PET-OMat-S (machine-learned potential) gives tetragonal TaVSe<sub>5</sub> (space group I4mm, tetragonal) a cell volume of 532.3 Å³, a number of atoms in the cell of 14 and a volume per atom of 38.02 Å³.
r²SCAN predicts that ScMg3Pd4 (space group P4/mmm) has a unit-cell volume of 130.2 Å³, a number of formula units Z of 1 and a volume per atom of 16.28 Å³.
PET-OMAD-S+D3(BJ) (machine-learned potential) predicts that trigonal Ga<sub>6</sub>Se<sub>5</sub>S (space group P3m1, trigonal) has a unit cell volume of 268.8 Å³ and a number of formula units Z of 1.
r²SCAN gives tetragonal Zr<sub>4</sub>PtAu (space group P4/mmm, tetragonal) a unit-cell volume of 123.4 Å³ and a number of formula units Z of 1.
WC predicts that tetragonal Cu<sub>2</sub>GaIn<sub>3</sub> (space group P-4m2, tetragonal) has a unit-cell volume (6 atoms) of 116.4 Å³.
rev-vdW-DF2 gives monoclinic NbTeSe<sub>4</sub> (space group C2/c, monoclinic) a unit-cell volume (Z = 4) of 611.6 Å³.
PET-OMAD-S (machine-learned potential) predicts that monoclinic LaY<sub>4</sub>GaSe<sub>4</sub> (space group Cm, monoclinic) has a unit cell volume of 488.0 Å³ and a number of formula units Z of 2.
r²SCAN gives Ru2Co2NiSi10 (space group C2/m) a unit cell volume of 401.9 Å³ and a number of formula units Z of 2.